Simulation summary

L10 NiFe (P4/mmm) by DFT (PBEsol) => volume of the unit cell (2 atoms) 21.52 Å³
monoclinic tungstic oxide (P2$_1$/c) by SCAN => volume of the unit cell (Z = 8) 422.1 Å³, volume per atom 13.19 Å³
TiSe2 (Fd-3m) by vdW-DF3-opt2 => volume of the unit cell 1042 Å³, number of atoms in the cell 48, volume per atom 21.71 Å³
PbAl$_3$La$_2$ (Pmm2) by DFT (PBE) => volume of the unit cell 161.1 Å³, number of formula units Z 1
In$_2$BSb$_3$ (P3m1) by hybrid DFT (HSE06) => volume of the unit cell (12 atoms) 349.9 Å³
UCu$_4$Tl$_3$Se$_6$ (P2$_1$/c) by DFT (r2SCAN) => volume of the unit cell 1348 Å³, number of atoms in the cell 56, volume per atom 24.08 Å³
manganese metasilicate (C2/c) by r2SCAN+U => volume of the unit cell (Z = 8) 464.4 Å³
PdPb2 (I4/mcm) by DFT (r2SCAN) => volume of the unit cell 283.6 Å³, number of formula units Z 4
antimony selenobromide (R3m) by r2SCAN+D3(BJ) => volume of the unit cell (hexagonal axes) 271.7 Å³, number of formula units Z 3
SnTlKF$_6$ (P3m1) by DFT (PBE) => volume of the unit cell 158.6 Å³, number of formula units Z 1
AlInO$_3$ (R32) by DFT (PBE) => volume of the unit cell (hexagonal axes) 327.3 Å³, number of atoms in the cell 30, volume per atom 10.91 Å³
CdAgCuSiS$_2$Te$_2$ (C2) by HISS => volume of the unit cell (16 atoms) 398.7 Å³
Ga3AlP4 (Pmm2) by DFT (PBEsol) => volume of the unit cell (8 atoms) 161.5 Å³
WTa$_2$Ge$_6$ (C222) by PET-MAD-S 1.6 (machine-learned potential) => volume of the unit cell 280.5 Å³, number of atoms in the cell 18
Ta3Ni4Sn4 (I-42m) by DFT (r2SCAN) => volume of the unit cell (Z = 2) 415.8 Å³
Nb$_2$ZnSe$_6$ (P4$_2$/mnm) by PET-OMat-S (machine-learned potential) => volume of the unit cell (Z = 2) 434.9 Å³, volume per atom 24.16 Å³
OsCd$_2$NaO$_6$ (P2$_1$/c) by DFT (r2SCAN) => volume of the unit cell 248.8 Å³, number of formula units Z 2
AlYN$_2$ (P3m1) by DFT (r2SCAN) => volume of the unit cell 56.97 Å³, number of formula units Z 1
ZrW$_3$S$_6$Se$_2$ (Imm2) by rev-vdW-DF2 => volume of the unit cell 473.5 Å³, number of formula units Z 2
Pt$_2$PdSc$_4$ (R$\bar{3}$m) by DFT (r2SCAN) => volume of the unit cell (hexagonal axes) 410.1 Å³, number of atoms in the cell 21
CuBeS$_2$ (P$\bar{4}$m2) by DFT (r2SCAN) => volume of the unit cell (4 atoms) 63.06 Å³
WAg$_2$CaS$_4$ (Imm2) by DFT (r2SCAN) => volume of the unit cell 704.0 Å³, number of atoms in the cell 32
zinc dibromide (P$\bar{3}$m1) by DFT-LDA => volume of the unit cell 70.38 Å³, number of atoms in the cell 3
face-centered cubic tin by DFT (r2SCAN) => volume of the unit cell (4 atoms) 109.6 Å³